{"compound": "ScMnP", "space_group": "I4₁md", "method": "GGA-PBE", "cell volume [Å³]": 578.5, "number of formula units Z": 12}
{"compound": "InGa2P2As", "space_group": "P1", "method": "r²SCAN", "cell volume [Å³]": 273.3, "number of atoms in the cell": 12}
{"compound": "LaRh₂PtB₂", "space_group": "Cmmm", "method": "r²SCAN", "cell volume (12 atoms) [Å³]": 167.6, "volume per atom [Å³]": 13.97}
{"compound": "GaAl2N3", "space_group": "Imm2", "method": "PET-OMAD-S (machine-learned potential)", "cell volume [Å³]": 129.4, "number of formula units Z": 2, "volume per atom [Å³]": 10.78}
{"compound": "GeTe (germanium telluride)", "space_group": "Pca2₁", "method": "r2SCAN+D4", "cell volume (40 atoms) [Å³]": 1184, "volume per atom [Å³]": 29.61}
{"compound": "ScIn₇", "space_group": "P4/mmm", "method": "r²SCAN", "cell volume [Å³]": 196.6, "number of formula units Z": 1}
{"compound": "CoCu2", "space_group": "P-3m1", "method": "PET-OMat-S (machine-learned potential)", "cell volume (Z = 1) [Å³]": 34.39}
{"compound": "η-AuSn4", "space_group": "Ccce", "method": "SevenNet-l3i5 (machine-learned potential)", "cell volume (20 atoms) [Å³]": 526.7, "volume per atom [Å³]": 26.33}
{"compound": "TaNbO5", "space_group": "P1", "method": "MACE-MPA-0+D3(BJ) (machine-learned potential)", "cell volume (21 atoms) [Å³]": 276.0}
{"compound": "LiMgPtSb", "space_group": "F-43m", "method": "r2SCAN+rVV10", "cell volume (16 atoms) [Å³]": 274.2}
{"compound": "rutile GeO2", "space_group": "P42/mnm", "method": "GGA-PBEsol", "cell volume (6 atoms) [Å³]": 56.55, "volume per atom [Å³]": 9.425}
{"compound": "Sc₃ReO", "space_group": "Cmcm", "method": "r²SCAN", "cell volume (Z = 4) [Å³]": 323.8}
{"compound": "Ba₂TiSnO₆", "space_group": "Pmm2", "method": "SevenNet-l3i5 (machine-learned potential)", "cell volume [Å³]": 140.4, "number of formula units Z": 1}
{"compound": "Mg₇Hg₈SnSi₁₆As₃₂", "space_group": "I-4", "method": "r2SCANh", "cell volume [Å³]": 3036, "number of atoms in the cell": 128}
{"compound": "TiRuNi3Al3", "space_group": "Amm2", "method": "r²SCAN", "cell volume (Z = 2) [Å³]": 201.0, "volume per atom [Å³]": 12.56}
{"compound": "TaRu", "space_group": "P4/nmm", "method": "PET-OMAD-S (machine-learned potential)", "cell volume (4 atoms) [Å³]": 62.62, "volume per atom [Å³]": 15.65}
{"compound": "Y₂Zn₁₂Al₅", "space_group": "R-3m", "method": "r²SCAN", "cell volume (hexagonal axes, Z = 3) [Å³]": 916.6}
{"compound": "MgHfAu₂", "space_group": "Fm-3m", "method": "optB88-vdW", "cell volume (Z = 4) [Å³]": 297.5, "volume per atom [Å³]": 18.60}
{"compound": "RuCo2NiSi8", "space_group": "Pmmm", "method": "PET-OMat-S (machine-learned potential)", "cell volume (Z = 1) [Å³]": 163.0}
{"compound": "Li₈PtO₆", "space_group": "R-3", "method": "r²SCAN", "cell volume (hexagonal axes) [Å³]": 376.2, "number of formula units Z": 3}
{"compound": "PdPtAuSn", "space_group": "I-4m2", "method": "r²SCAN", "cell volume [Å³]": 135.3, "number of atoms in the cell": 8}
{"compound": "GaB2N2Sb", "space_group": "Cm", "method": "LDA", "cell volume (Z = 2) [Å³]": 217.9}
{"compound": "Hf2TaGe6", "space_group": "C222", "method": "GGA-PBEsol", "cell volume (18 atoms) [Å³]": 300.5, "volume per atom [Å³]": 16.69}
{"compound": "V₅S₈ (pentavanadium octasulfide)", "space_group": "C2/m", "method": "r²SCAN", "cell volume [Å³]": 455.2, "number of formula units Z": 2}
{"compound": "HfTa₃Si₂", "space_group": "Fmm2", "method": "r²SCAN", "cell volume [Å³]": 396.7, "number of atoms in the cell": 24}
{"compound": "IrVO₃", "space_group": "R3c", "method": "SevenNet-0 (machine-learned potential)", "remark": "not the ground state", "cell volume (hexagonal axes) [Å³]": 323.1, "number of formula units Z": 6, "volume per atom [Å³]": 10.77}
{"compound": "W₂IrPt", "space_group": "Pmmm", "method": "r²SCAN", "cell volume (Z = 1) [Å³]": 60.56, "volume per atom [Å³]": 15.14}
{"compound": "Pu₂Ir₃Ge", "space_group": "R-3m", "method": "r²SCAN", "cell volume (hexagonal axes) [Å³]": 323.1, "number of atoms in the cell": 18}
{"compound": "NbWSSe₃", "space_group": "Pmm2", "method": "r2SCAN+rVV10", "cell volume [Å³]": 249.6, "number of formula units Z": 2}
{"compound": "Li₃Ni₅O₁₀", "space_group": "C2/m", "method": "r2SCAN+U", "cell volume [Å³]": 334.1, "number of formula units Z": 2}
{"compound": "ordered BePbP₁.₅Sb₀.₅", "space_group": "C2", "method": "PET-OMat-S (machine-learned potential)", "cell volume [Å³]": 369.4, "number of atoms in the cell": 16}
{"compound": "K3GeBS5", "space_group": "P-1", "method": "r²SCAN", "cell volume [Å³]": 605.0, "number of atoms in the cell": 20}